Formula & Symmetry & Case & Method & Remark & Most negative stable charge state [e] \\
\hline
beta-Ga$_{2}$O$_{3}$ & - & substitutional calcium on the gallium site adjacent to substitutional beryllium on the gallium site & HSE06 & shallow levels aren't counted & -2 \\
HfZrO$_{4}$ & #7 & substitutional gallium on the hafnium site, chemically ordered alloy & HSE06 & some electrons of Ga_Hf(-3) may be the host's own; the host may rearrange around Ga_Hf(-3); shallow levels aren't counted & -3 \\
monoclinic HfO$_{2}$ & #14 & substitutional scandium on the hafnium site adjacent to substitutional magnesium on the hafnium site & HSE06 & shallow levels aren't counted & -3 \\
rutile SnO$_{2}$ & #136 & interstitial hydrogen adjacent to substitutional nitrogen on the oxygen site & HSE06 & shallow levels aren't counted & 0 \\
diamond cubic Si & - & interstitial carbon adjacent to a gallium substitutional & HSE06 & shallow levels aren't counted & -1 \\
HfSiO$_{4}$ & #141 & silicon on the hafnium site & HSE06 & shallow levels aren't counted & -2 \\